Simulation summary

| Formula | Space group | System | Method | Remark | Result |
|---|---|---|---|---|---|
| cubic CuCoTi$_2$ | Fm$\bar{3}$m, no. 225 | cadmium incorporated on the copper sublattice, 1 out of 8 | AM05 | doubtful: it includes the strain energy of another functional's geometry | substitution energy 1.06 eV |
| monoclinic B$_2$Al$_8$P$_2$Sb$_7$As | Pm, no. 6 | - | MVS | - | hole mass (harmonic mean over directions) 0.258 m_e |
| Y4NiSeS2 | P2/m | - | r2SCAN | - | mean interband ε2 from 800 to 2500 nm 20 |
| triclinic GaCd$_8$Cu$_{15}$PbSi$_7$Te$_{32}$ | P1, no. 1 | - | HSEsol | - | calculated band gap 0.23 eV |
| rhombohedral PuCsS$_2$ | R$\bar{3}$m, no. 166 | - | r²SCAN+rVV10 | - | energy above hull 0.0 meV/atom; cohesive energy 4.61 eV/atom; density 6.06 g/cm³; formation energy with spin-orbit coupling -1.938 eV/atom |
| BaHfSe3 | C2/c | - | HSE06 | - | calculated least direct gap 0.54 eV; calculated band gap with spin-orbit coupling 0.38 eV; calculated least direct gap with spin-orbit coupling 0.38 eV |
| cubic Cr$_2$BeS$_4$ | Fd$\bar{3}$m, no. 227 | - | r²SCAN shifted to the HSE06 gap | - | refractive index at long wavelengths 2.83; electronic permittivity 7.98; refractive index at 589 nm 3.14; onset of direct absorption at 1 per μm 2.44 eV; calculated onset above band gap 0.27 eV; onset of direct absorption at 10 per μm 2.82 eV |
| tetragonal Al$_2$Fe$_2$YC | P4/mmm, no. 123 | - | r2SCAN | - | Curie Weiss temperature -358 K |